r2SCAN+D3 run on amorphous Ge13Si10Se77 (remark: a learned potential made the glass) finished: formation energy = -0.173 eV/atom